| formula | space group | system | method | third-order force as a percentage of the second-order force for classical thermal displacements | Γ_4ph as a percentage of Γ_total for heat-carrying phonons | off-diagonal contribution to lattice thermal conductivity in percent |
|---|---|---|---|---|---|---|
| tetragonal CoGa2Se4 | #82 | for T = 300 K | r2SCAN | 18 | 7 | 1 |
| cryolite-type AlH6Na3 | - | for T = 300 K | r2SCAN | 22 | 18 | 18 |